{"formula": "zinc-blende indium(III) phosphide", "sg": "F-43m", "case": "vacancy on the indium sublattice, defect formation energy minimized over growth conditions", "xc": "r²SCAN+rVV10 with HSE06 band edges", "remark": "further charges may be stable", "formation energy with the Fermi level at midgap [eV]": 2.70}
{"formula": "BaHI (barium hydride iodide)", "sg": "P4/nmm", "xc": "r²SCAN+rVV10", "enthalpy of formation [eV atom⁻¹]": -1.5}
{"formula": "Mg4NbPd5", "sg": "P4/mmm", "xc": "r2SCAN", "mean Bader basin volume V_Bader of Mg [Å3]": 5.5, "mean Bader basin volume V_Bader of Nb [Å3]": 14.8, "mean Bader basin volume V_Bader of Pd [Å3]": 24.1}
{"formula": "La6CoSn2S14", "sg": "P3", "xc": "r2SCAN", "effective density of states at the valence band edge at 300 K [cm^-3]": 3.9e+20, "E(VB) − E(VB−1) in the spin channel of the valence-band maximum [eV]": 0.00, "separation of the valence-band edges of the two spin channels [eV]": 0.00}